Calculated properties

Crystal & Space group & Case & Functional & Quasiparticle residue ZF at the Fermi surface in G₀W₀ starting from r2SCAN & Band narrowing at EF from r2SCAN to G0W0 [%] & Occupied bandwidth from G₀W₀ on top of r²SCAN [eV] \\
\hline
PdV2C & P63/mmc & start: r²SCAN & G₀W₀@r2SCAN & 0.66 & 0.00 & 7.49 \\